DFT results

compound; space group; system; functional; remark; result
AgHg2GaS4; I-42m; (110) surface, ending in AgGaS2 over S, from the bulk band edges; HSE06 hybrid DFT; -; surface ionization energy 6.25 eV
CdZn₂O₃; Cc; -; r2SCAN + spin-orbit coupling; The undoped crystal's own electrons and holes change the coefficient by 10 μV/K or more up to 10¹⁸ per cm³ at 600 K and up to 10¹⁹ at 900 K, and the second set's often at heavier doping and lower temperature too. Those values, of which some even have their sign reversed, hang on the gap, and on giving electrons and holes the same relaxation time. r2SCAN usually makes a gap too narrow. HSE06 gives these bands a gap of 1.72 eV; "undoped Seebeck coefficient with scattering by density of states (300 K) -888 μV/K; undoped Seebeck coefficient with scattering by density of states (600 K) -411 μV/K; undoped Seebeck coefficient with scattering by density of states (900 K) -257 μV/K"
Cs₂H₂F; C2/m; -; r2SCAN+rVV10 shifted to the HSE06 gap; -; "refractive index at long wavelengths 1.61; electronic permittivity 2.59; refractive index at 589 nm 1.64; birefringence at long wavelengths 0.029; birefringence at 589 nm 0.034; Abbe number 22"
Ca₃ScIn₄; P4/mmm; -; r2SCAN meta-GGA; -; "unscreened plasma energy of free electrons 4.69 eV; least unscreened plasma energy over polarisations 3.98 eV; lowest plasmon 11.55 eV; plasmonic quality −ε1/ε2 at 633 nm 0.32; sunlight absorbed by an opaque piece 38 %; daylight through a 10 nm film 27 %"
hexagonal GaN(112̄0) on rhombohedral CaCN₂(011̄2); -; -; r2SCAN+rVV10; -; "work of separation 0.803 J/m²; shortest distance across 2.07 Å; interface dipole 1.05 eV"
Cu₅ZnGaAl₂; Cmc2₁; -; r2SCAN meta-GGA; -; "mean Bader charge (Cu) -0.63 e; mean Bader charge (Zn) 0.11 e; mean Bader charge (Ga) 0.18 e; mean Bader charge (Al) 1.44 e"
CaAgSb₂; P4/nmm; -; r2SCAN+rVV10; -; "plasma frequency 4.27 eV; rms Fermi velocity 5.92 ×10⁵ m/s; resistivity times mean free path 17.3 ×10⁻¹⁶ Ω m²; lowest plasma frequency 3.56 eV; highest plasma frequency 4.59 eV; resistivity times mean free path along best axis 15.7 ×10⁻¹⁶ Ω m²"
BaCrF5; P212121; -; r2SCAN+U; -; "bulk over shear modulus 1.90; longitudinal sound speed 4.18 km/s; transverse sound speed 2.32 km/s; mean sound speed 2.59 km/s; Debye temperature 320 K; minimum lattice thermal conductivity 0.85 W/(m K)"
SrAgAl2; R3m; -; r2SCAN meta-GGA; -; resistivity times mean free path along worst axis 19.8 ×10⁻¹⁶ Ω m²
Ba₂PtS₃; Immm; -; HSE06 hybrid DFT; -; theoretical least direct gap 0.46 eV
CaLiSn; I4/mmm; in the CaLiBi lattice; PBEsol+D3(BJ); doubtful; density of states within about 0.2 eV of the Fermi level 0.758 states/eV per atom
RbAuZrTe₃; P2₁/m; -; r2SCAN shifted to the HSE06 gap + spin-orbit coupling; -; "refractive index at 589 nm (at 8° from a) 3.19; refractive index at 589 nm (along b) 3.44; refractive index at 589 nm (nearly perpendicular to the ab plane) 3.94"
Li₄CoTiO₆; C2; -; HSE06 hybrid DFT; -; sizes of the largest moments within atomic spheres (Co) 1.03 μB
AlRhSe₃; Pnma; -; r2SCAN meta-GGA; -; "electrons per atom (filled shells, Al 3p) 1.6; electrons per atom (filled shells, Rh 4d) 8.0; band centre from the valence band top (filled shells, Rh 4d) -2.14 eV; electrons per atom (filled shells, Se 4p) 4.4; band centre from the valence band top (filled shells, Se 4p) -2.90 eV"
Sc contact on InAlAs₂(110); -; -; r2SCAN with HSE06 band edges; "this method failed a lab check: a barrier's change between two contacts on one III–V crystal; this method failed a lab check: a barrier's change between two nitrides or other such compounds on Si or Ge"; "electron barrier 0.33 eV; hole barrier 1.03 eV"
CuAlTeSe; I2₁2₁2₁; -; r2SCAN meta-GGA; signs depend on the cell's orientation; "electrons' part of the Pockels coefficient (r41) -0.68 pm/V; electrons' part of the Pockels coefficient (r52) -0.69 pm/V; electrons' part of the Pockels coefficient (r63) -0.69 pm/V"
Te₂Se; P2/c; temperature: 300; r2SCAN+rVV10; -; lattice thermal conductivity along c at 300 K by the Boltzmann equation in r2SCAN 0.52 W/(m K)
C₃H₁₂NNaO₈P₂; P1̄; p-type conduction; HSE06 + spin-orbit coupling; The holes are so heavy that they may hop rather than move in bands, which the calculation assumes; "highest power factor over relaxation time (300 K) 2.7 ×10¹⁰ W/(m K² s); highest power factor over relaxation time (600 K) 1.9 ×10¹⁰ W/(m K² s); highest power factor over relaxation time (900 K) 1.5 ×10¹⁰ W/(m K² s)"
CaPdSb; Pnma; -; r2SCAN meta-GGA; -; "wavelength (dip in reflectance) 670 nm; reflectance (dip in reflectance) 23 %"
ZnH2; P42/mnm; (111) surface; r2SCAN meta-GGA; perhaps lowered by a distortion; surface energy 0.35 J/m2
Ir3B2; Fdd2; -; r2SCAN meta-GGA; -; "unscreened plasma energy of free electrons 3.99 eV; least unscreened plasma energy over polarisations 3.28 eV; plasmonic quality −ε1/ε2 at 633 nm 0.03; sunlight absorbed by an opaque piece 43 %; daylight through a 10 nm film 24 %; width of hyperbolic range 0.00 eV"
KMgCl₂F; P4/mmm; -; HSE06 hybrid DFT; -; "theoretical least direct gap 6.83 eV; theoretical band gap with spin-orbit coupling 6.74 eV"
Ba₂CaB₁₈; P4/mmm; -; r2SCAN meta-GGA; -; "interband ε2 (0.5 eV) 0.01; interband ε2 (0.75 eV) 0.01; interband ε2 (1 eV) 0.03; interband ε2 (1.25 eV) 0.06; interband ε2 (1.5 eV) 0.11; interband ε2 (2 eV) 1.3"
CuV(PO₄)₂; P2₁/m; -; r2SCAN meta-GGA; -; distance to the next valence band of its spin 0.00 eV
Fr₂TlMo₃F₁₂; R3̄m; -; r2SCAN+U; -; "mean Bader basin volume (Fr) 43.8 Å³; mean Bader basin volume (Tl) 28.9 Å³; mean Bader basin volume (Mo) 12.9 Å³; mean Bader basin volume (F) 16.1 Å³"
TiCu₄; I4/m; -; HSEsol; -; density of states within about 0.2 eV of the Fermi level 0.349 states/eV per atom
Zr₂Ni₂AlSb; I4̄2d; -; r2SCAN shifted to the HSE06 gap; -; "refractive index at long wavelengths 4.51; electronic permittivity 20.4; refractive index at 589 nm 4.70; birefringence at long wavelengths 0.008; birefringence at 589 nm 0.413; onset of direct absorption at 1 per μm 0.77 eV"
Ca₂Rh₄IrB₄; Fmmm; -; r2SCAN meta-GGA; -; "nearest neighbours (Rh–B) 2.11 Å; nearest neighbours (Ir–B) 2.14 Å; nearest neighbours (Ca–B) 2.97 Å"
Zr₂I₂BrCl; P1; -; HSE06+D3(BJ); -; "hole mass (harmonic mean over directions) 0.947 m_e; energy of mixing from ZrICl and ZrIBr in the Cm structure 2.349 meV/atom"
TiTaC₂; P4/mmm; one tantalum and one titanium atom with their lattice sites swapped, charge: 0; r2SCAN meta-GGA; -; energy to exchange two nearby atoms 0.09 eV
Bi3TaO7; P-1; interstitial H; HSE06 hybrid DFT; further charges may be stable; "transition level above valence band (+1/-1) 2.80 eV; transition level below conduction band (+1/-1) 0.93 eV"
Y2Pt5Cu2Zn; P4/mbm; -; r2SCAN meta-GGA; -; "interband ε2 (0.5 eV) 61; interband ε2 (0.75 eV) 63; interband ε2 (1 eV) 48; interband ε2 (1.25 eV) 40; interband ε2 (1.5 eV) 31; interband ε2 (2 eV) 23"